First-principles data

According to DFT-r2SCAN, ZrAgAu (No. 187) has a hyperbolic window width of 0.00 eV and a mean imaginary part of the interband dielectric function from 800 to 2500 nm of 27. At the r2SCAN+rVV10 level, C8H9BO5 (No. 2) shows an occupation n_2p per O atom of 4.7 and an occupied O 2p band center relative to the valence band maximum of -3.96 eV. According to r2SCAN+rVV10, orthorhombic Ag2BaSnSe4 (001) covered by cubic Ag (111) (remark: this method failed a lab check: work of separation) has a work of separation of 0.788 J m⁻². According to DFT-r2SCAN, Sc6Mg2Co (No. 38) has an EFG tensor eigenvalue V_zz for Mg of 1.37 ×10²¹ V/m², an asymmetry parameter η of the Mg EFG tensor of 0.40, a magnitude of the Mg quadrupole coupling constant of 6.60 MHz, a Mg NQR frequency ν_NQR (highest line) of 1.92 MHz, an EFG tensor eigenvalue V_zz for Co of 5.79 ×10²¹ V/m² and an asymmetry parameter η of the Co EFG tensor of 0.27. At the DFT-r2SCAN level, CuTa4Te4Se4 (No. 216) shows a real part of the dielectric constant at a wavelength of 633 nm of 7.3 and an imaginary permittivity ε″ at 633 nm of 6.9. At the r2SCAN+D4 level, Bi6Se (No. 166) shows a crystallographic density D_x of 9.16 g/cm^3, a decomposition energy ΔE_d (compound minus competing phases) of 13 meV per atom and a total DOS at the Fermi energy of 0.13 per eV per atom. At the DFT-r2SCAN level, CrV3S6 (No. 1) shows a magnetisation μ_0M of 0.61 T and a Fermi-level spin polarization of 100 %. At the optPBE-vdW level, PdAl2 (No. 225) (remark: without LO-TO splitting) shows a highest-frequency Γ mode without LO–TO splitting of 265 cm-1.